When monoclinic NaHfO(AsO₄) (C2/c, No. 15) is calculated with r2SCAN meta-GGA, the mean atomic volume is 13 Å³/atom.